DFT results

crystal & space group & theory & result \\
\hline
GaN$_2$Sc & R$\bar{3}$m, rhombohedral & PBE & cell volume (hexagonal axes) 127.2 Å³; number of formula units Z 3 \\
Nb2CAl MAX phase & P63/mmc & PBE & conventional cell volume (8 atoms) 118.2 Å³ \\
tetragonal FLaO & P4/nmm, tetragonal & r2SCAN & unit cell volume 96.84 Å³; number of formula units Z 2 \\
Ge$_3$S$_8$Sn & C2/m, monoclinic & PET-MAD-S 1.6+D3(BJ) (machine-learned potential) & conventional cell volume 491.3 Å³; number of formula units Z 2 \\
Hg4STe2Se & Pmm2 & MACE-MPA-0 (machine-learned potential) & cell volume V 264.2 Å³; number of atoms in the cell 8 \\
BNi$_2$Rh$_4$Ti$_2$ & I4/mmm, tetragonal & PBEsol & volume of the unit cell 223.9 Å³; number of formula units Z 2; volume per atom 12.44 Å³ \\
scheelite-type MoO$_4$Sr & I4$_1$/a, tetragonal & r2SCAN & cell volume (Z = 4) 351.1 Å³; volume per atom 14.63 Å³ \\
Br$_6$LiOsRb & P312, trigonal & r2SCAN+rVV10 & unit-cell volume 292.5 Å³; number of atoms in the cell 9 \\
CaLa2Cd3 & P4/mmm & r2SCAN+SOC & unit cell volume (6 atoms) 177.8 Å³ \\
Al$_4$GeO$_8$ & C2/m, monoclinic & r2SCAN & volume of the conventional unit cell 256.9 Å³; number of atoms in the cell 26; volume per atom 9.881 Å³ \\
Al$_4$Ba$_2$GaIn$_3$Sr$_2$ & I4mm, tetragonal & r2SCAN & unit cell volume (24 atoms) 701.2 Å³ \\
Hg2AsBr & P3m1 & PBE & unit cell volume (4 atoms) 137.5 Å³ \\
FeNb$_2$ & I4/mcm, tetragonal & PBEsol & unit cell volume (Z = 4) 182.3 Å³ \\
Al$_3$InSb$_4$ & I$\bar{4}$2m, tetragonal & r2SCAN & unit-cell volume (16 atoms) 492.0 Å³; volume per atom 30.75 Å³ \\
Ca2SnSbN & P4/mmm & r2SCAN & volume of the conventional unit cell 112.0 Å³; number of atoms in the cell 5; volume per atom 22.41 Å³ \\
C$_2$NbTa & P$\bar{6}$, hexagonal & r2SCAN & unit-cell volume (12 atoms) 146.3 Å³ \\